Simulation summary

compound & space group & theory & result \\
\hline
Y6RuTe5 & C2/m & r2SCAN+rVV10 & unit cell volume (24 atoms) 698.9 Å³ \\
Ge1 Ti1 & P-6m2, no. 187 & DFT-PBEsol & unit cell volume 166.6 Å³; number of formula units Z 4 \\